Formula & Space group & System & Theory & Remark & Result \\
\hline
CrSe6Ta2 & C2/m, No. 12 & - & r²SCAN+rVV10 & - & net magnetic moment μ 0.3 Bohr magnetons per atom \\
Co3Ga2Y & P6/mmm, No. 191 & - & r2SCAN meta-GGA & - & relative change in magnetic moment per unit volumetric strain, (dM/M)/(dV/V) 1.39; bulk modulus (K) 130 GPa \\
As2EuPd2 & I4/mmm, No. 139 & - & r2SCAN meta-GGA & - & relative change in magnetic moment per unit volumetric strain, (dM/M)/(dV/V) 0.03; bulk modulus (K) 96.3 GPa \\
CoF6K2Mg & P4/mmm, No. 123 & - & r²SCAN+U & - & valence-band separation Ev1 − Ev2 within the VBM spin channel 0.00 eV \\
Ca2Ir4AlGe3 & P-4m2 & - & r2SCAN meta-GGA & - & unscreened plasma energy of the conduction electrons 3.97 eV; smallest eigenvalue of the unscreened plasma frequency tensor 2.93 eV; position of the lowest plasmon resonance 18.21 eV; plasmonic figure of merit −ε′/ε″ at 633 nm 0.15; αs (opaque sample) 42 %; fraction of daylight transmitted by a 10-nm-thick film 29 % \\
N2OZr2 & P1, No. 1 & N-site vacancy, at (0.49, 0.8, 0.52), Wyckoff 1a & HSE06 hybrid DFT & further charges may be stable & trap level Et − Ev (+3/+2) 1.56 eV; trap depth Ec − Et (+3/+2) 1.09 eV; trap level Et − Ev (+2/+1) 2.01 eV; trap depth Ec − Et (+2/+1) 0.64 eV \\
La2Pt6AlB & I4mm & - & r2SCAN meta-GGA & - & color coordinate L* 79; color coordinate a* 2; CIELAB yellow-blue coordinate b* 2; C* value in CIELAB color space 3 \\
HgLi2O12P4 & P21/c, No. 14 & - & HSE06 hybrid DFT & - & theoretical bandgap energy 5.3 eV \\
elpasolite F6NaRb2Sc & - & - & r2SCAN meta-GGA & - & m*_DOS (electrons) 26 m_0; 300 K effective density of conduction-band states NC 3.3e+21 cm⁻³; energy separation between the two lowest conduction bands 0.00 eV; effective mass of holes 5.8 m_0; mdh* 19 m_0; effective DOS Nv (T = 300 K) 2e+21 cm⁻³ \\
O4Pd2Po & I41/a, No. 88 & - & r2SCAN meta-GGA & - & convex hull distance ΔE_hull 20 meV per atom; atomisation energy per atom 3.89 eV per atom; mass per unit volume 9.44 g/cm^3; spin-orbit-corrected formation energy per atom -0.696 eV per atom \\
Na2Co(SO4)2·4H2O & P21/c, No. 14 & - & r²SCAN+U & - & Pugh's ratio B/G 1.78; P-wave velocity VP 5.20 km/s; transverse speed of sound 2.94 km/s; Debye sound velocity vD 3.27 km/s; θD 455 K; κ_min 1.3 W/(m K) \\
Ag2GaInTe4 & I-4, No. 82 & - & derived from HSE06, and from the study of doping limits (r²SCAN, against HSE06's band edges) & - & width of the Fermi-level window between the doping limits 1.09 eV \\
MgSeO3·6H2O & R3 & - & r²SCAN+rVV10 & - & mean atoms-in-molecules (AIM) charge on Mg 1.78 e; mean atoms-in-molecules (AIM) charge on H 0.64 e; mean atoms-in-molecules (AIM) charge on Se 2.06 e; mean atoms-in-molecules (AIM) charge on O -1.28 e \\
C32H34B2N4O4 & P-1, No. 2 & - & r²SCAN+rVV10 & - & nearest-neighbour bond length d(H–O) 0.98 angstrom; nearest-neighbour bond length d(C–H) 1.08 angstrom; nearest-neighbour bond length d(C–N) 1.33 angstrom; nearest-neighbour bond length d(B–O) 1.36 angstrom; NN C–C separation 1.36 angstrom \\
Ag3InGa2Se6 & I-4 & electrons & HSE06 + spin-orbit coupling & - & thermopower S with 1e+18 carriers/cm³ at 900 K -368 μV/K; thermopower S with 1e+19 carriers/cm³ at 900 K -184 μV/K; thermopower S with 1e+20 carriers/cm³ at 900 K -59 μV/K \\
CaO3Zr & Cmcm, No. 63 & CB electrons & HSE06 + spin-orbit coupling & - & thermopower S with 1e+18 carriers/cm³ at 300 K -464 μV/K; thermopower S with 1e+19 carriers/cm³ at 300 K -269 μV/K; thermopower S with 1e+20 carriers/cm³ at 300 K -103 μV/K; thermopower S with 1e+21 carriers/cm³ at 300 K -35 μV/K \\
GaSi3Sr2Zn4 & P-4m2, No. 115 & - & r2SCAN meta-GGA & - & unscreened plasma energy of the conduction electrons 4.46 eV; smallest eigenvalue of the unscreened plasma frequency tensor 1.57 eV; position of the lowest plasmon resonance 13.59 eV; αs (opaque sample) 46 %; fraction of daylight transmitted by a 10-nm-thick film 24 %; width of the photon-energy range with hyperbolic dispersion 0.16 eV \\
F-43m ZnTe(110) on F-43m CdS(110) & - & - & r²SCAN+rVV10 with HSE06 band edges & - & valence band offset (ZnTe relative to CdS) 1.29 eV \\
PtZn3 & Pm-3m & (211) surface & r2SCAN meta-GGA & - & surface formation energy 1.2 J/m2 \\
CGa2NTa4 & P-3m1, No. 164 & - & r2SCAN meta-GGA & - & unscreened plasma energy of the conduction electrons 4.14 eV; smallest eigenvalue of the unscreened plasma frequency tensor 1.95 eV; position of the lowest plasmon resonance 20.98 eV; αs (opaque sample) 46 %; fraction of daylight transmitted by a 10-nm-thick film 20 %; width of the photon-energy range with hyperbolic dispersion 0.00 eV \\
(100)-oriented Ir3Pt surface & I4/mmm, No. 139 & film thickness 7.7 Å & r2SCAN meta-GGA & - & surface formation energy 2.9 J/m2 \\
Fm-3m Pt(110) on Amm2 KNbO3(010) & - & - & r²SCAN+rVV10 & this method failed a lab check: work of separation & work of separation per unit area 1.28 J/m2 \\
galena (PbS) & Fm-3m & S on Pb's site, in the growth that favours it most & r²SCAN+rVV10 with HSE06 band edges & further charges may be stable & defect formation energy at mid-gap 1.36 eV \\
Li8Nb7O24Ta & R3, No. 146 & - & r2SCAN meta-GGA & - & mn* parallel to the (001) plane 3.0 m_0; electron mass parallel to the c-axis 1.8 m_0 \\